Computed values

At the vdW-DF-cx level, monoclinic zirconium tetrachloride [P2/c] shows a volume of the conventional unit cell (Z = 2) of 271.9 Å³ and a volume per atom of 27.19 Å³.
According to HSE06, monoclinic InAl3As3P [Pm] has a volume of the conventional unit cell of 188.2 Å³ and a number of formula units Z of 1.
According to rVV10, Sn2MgO2Cl2 [C2/m] has a volume of the conventional unit cell (14 atoms) of 281.0 Å³.
At the PBE level, monoclinic aluminum tantalate [C2/m] shows a volume of the conventional unit cell of 290.2 Å³ and a number of formula units Z of 4.
According to rev-vdW-DF2, monoclinic copper(II) bromide [C2/m] has a volume of the conventional unit cell of 149.8 Å³ and a number of atoms in the cell of 6.
According to HSE06, cubic TaRuFe4 [F-43m] (remark: doubtful) has a volume of the conventional unit cell of 325.0 Å³, a number of atoms in the cell of 24 and a volume per atom of 13.54 Å³.
According to r2SCAN0, cubic ErAu [Pm-3m] has a volume of the conventional unit cell (2 atoms) of 44.10 Å³ and a volume per atom of 22.05 Å³.
According to PBEsol, L12 NbZn3 has a volume of the conventional unit cell of 58.45 Å³ and a number of formula units Z of 1.
According to r2SCAN+rVV10, SnSe [Fmm2] has a volume of the conventional unit cell of 460.0 Å³ and a number of formula units Z of 8.
According to PBEsol, Mg2Zn3O5 [Imm2] has a volume of the conventional unit cell of 237.1 Å³ and a number of formula units Z of 2.
At the PBEsol level, triclinic Cs2MgS3 [P-1] shows a volume of the conventional unit cell of 382.1 Å³ and a number of formula units Z of 2.
At the r2SCAN level, monoclinic Ca3Mg3Zn [P2_1/m] shows a volume of the conventional unit cell of 403.6 Å³ and a number of formula units Z of 2.
At the HSE06 level, SrRhZnAl2 [I4mm] shows a volume of the conventional unit cell of 202.6 Å³ and a number of atoms in the cell of 10.
According to r2SCAN+U+rVV10, rhombohedral Co2TaAsO6 [R-3] has a volume of the conventional unit cell (hexagonal axes) of 737.4 Å³ and a number of atoms in the cell of 60.
At the r2SCAN level, monoclinic Si3CN4 [Pm] shows a volume of the conventional unit cell (Z = 1) of 84.89 Å³.
At the rev-vdW-DF2 level, monoclinic HfPtS4 [C2/m] shows a volume of the conventional unit cell (12 atoms) of 248.5 Å³.
According to PET-MAD-S 1.6 (machine-learned potential), orthorhombic TaV5Pd4 [Cmmm] has a volume of the conventional unit cell (Z = 2) of 289.3 Å³ and a volume per atom of 14.46 Å³.
According to r2SCAN, Ca4ClF7 [Pm] has a volume of the conventional unit cell of 183.6 Å³ and a number of formula units Z of 1.
At the HSE06+D3 level, rhombohedral Ca2Cd2As2Te [R-3m] shows a volume of the conventional unit cell (hexagonal axes, 21 atoms) of 524.6 Å³.
According to PET-MAD-S 1.6 (machine-learned potential), monoclinic GeSiN2O [Cm] has a volume of the conventional unit cell (20 atoms) of 254.7 Å³.
At the PBE level, tetragonal SnSi3 [I-42d] shows a volume of the conventional unit cell of 298.3 Å³, a number of formula units Z of 4 and a volume per atom of 18.64 Å³.
According to r2SCAN, GaV2O4 [I41/amd] has a volume of the conventional unit cell of 292.0 Å³ and a number of formula units Z of 4.
According to PBEsol, beta-lead dioxide [P4_2/mnm] has a volume of the conventional unit cell (Z = 2) of 85.32 Å³.
According to r2SCAN, In2NP [P3m1] has a volume of the conventional unit cell (12 atoms) of 244.0 Å³.